Computed values

cubic BaFeO3 (space group Pm-3m) / optPBE-vdW / unit cell volume (5 atoms) 62.06 Å³
HgZnSSe (space group Pmm2, No. 25) / MACE-MPA-0 (machine-learned potential) / conventional cell volume 100.8 Å³ / number of formula units Z 1
W4Ti3Zr3Se9S11 (space group P3, No. 143) / r²SCAN+rVV10 / unit cell volume 654.9 Å³ / number of formula units Z 1
MoZn3O5 (space group P1, No. 1) / r²SCAN / conventional cell volume (Z = 8) 853.9 Å³